[DFT-r2SCAN] CsLiZrF6 (space group P-31c): volume per atom = 18.5 Å3/atom
[DFT-r2SCAN] Sc4TcTl3 (space group P4/mmm): g(EF) = 0.60 per eV per atom
[Boltzmann equation in r2SCAN, with Po's mass set to 127.6] zinc-blende beryllium polonide, temperature: 300, mass of: Po, mass: 127.6: relative coherence contribution to the lattice thermal conductivity at room temperature (BTE, r2SCAN, one element's mass changed) = 0.16 %, r2SCAN BTE 4ph share of heat-carrying phonon scattering at room temperature with mass substitution on one element = 25.2 %, phonon mean free path at 50% cumulative lattice thermal conductivity at room temperature (BTE, r2SCAN, one element's mass changed) = 255.0 nm, κL along a at room temperature (BTE, r2SCAN, one element's mass modified) = 95.17 W/(m·K), κL along b at room temperature (r2SCAN, phonon BTE, modified mass for one element) = 95.17 W/(m·K), r²SCAN Boltzmann transport lattice thermal conductivity κ_lat along c at room temperature with an artificial mass for one element = 95.17 W/(m·K)
[HSE06 + SOC] Ge5SeS4 (space group C2/m), holes: maximum power factor per unit relaxation time (PF/τ) at room temperature = 3.6 ×10¹⁰ W/(m K² s), maximum power factor per unit relaxation time (PF/τ) at 600 K = 16 ×10¹⁰ W/(m K² s), maximum power factor per unit relaxation time (PF/τ) at 900 K = 43 ×10¹⁰ W/(m K² s)
[DFT-HSE06] CaY4Pt5, (101) film, thickness ≈ 10 Å, indexed as {510} in the underlying cubic cell, Pd substituted for the outermost Pt: vacuum work function = 3.53 eV
[DFT-HSE06] LaTixRh1−xO3 (x = 0.75) (space group Pnma), random alloy: calculated band gap Eg = 1.59 eV
[DFT-r2SCAN] HfAuGa (space group F-43m), calculated at 600 K: median mean free path of heat-carrying phonons = 53 nm, median group velocity of heat-carrying phonons = 2.2 km/s, median τph (heat carriers) = 19 ps
[DFT-r2SCAN] MgZrCoRh (space group P4mm): interband ε2 at 3 eV = 13, interband ε2 at 5 eV = 11